First-principles data

## α-Zr (P63/mmc)
r2SCAN results
cell volume (2 atoms): 46.99 Å³

## SrSiN2 (P21/c, #14)
r²SCAN+rVV10 results
cell volume (16 atoms): 218.1 Å³
volume per atom: 13.63 Å³

## Zr3CdC (Pm-3m, #221)
HSE03 results
cell volume (Z = 1): 94.52 Å³

## Tl3CuBr5 (C2/c, #15)
r2SCAN results
cell volume: 1152 Å³
number of atoms in the cell: 36
volume per atom: 32.01 Å³

## Li3MnN2 (Ibam)
r2SCAN results
cell volume (Z = 4): 215.8 Å³

## KBa4B3N6 (Im-3m, #229)
r2SCAN results
cell volume: 521.6 Å³
number of atoms in the cell: 28

## ScMoO2 (C2/c, #15)
r²SCAN+U+rVV10 results
cell volume: 221.4 Å³
number of formula units Z: 4

## Pd5Pt3Ge4Si4 (Cm, #8)
PET-OMAD-S (machine-learned potential) results
cell volume: 489.9 Å³
number of formula units Z: 2